Calculated properties

rhombohedral ordered In₁.₅Ga₀.₅S₁.₅Se₁.₅ (R3), -3% (0001) biaxial strain / DFT-r2SCAN / V/N 22.2 Å3/atom
tetragonal La₄Mg (I4/m) / DFT-r2SCAN / CIELAB lightness 88 / color coordinate a* -1 / colour coordinate b* 3 / C* 3
cubic AuBiSn (F-43m) / MACE-MPA-0 (machine-learned potential) (remark: without LO-TO splitting) / highest Γ-point phonon frequency 86 1/cm
triclinic C₁₂H₂₃PSe (P-1) / DFT-HSE06 / calculated VBM–CBM gap 5.08 eV